1. Cd₂HgZnTe₂SeS [Pmm2, no. 25]: r2SCAN+D3(BJ)+SOC cell volume V (8 atoms) 230.0 Å³, volume per atom 28.74 Å³
2. Fe₂(O₂)(P₂O₇) [C2/c, no. 15]: r2SCAN+U cell volume V (Z = 4) 793.0 Å³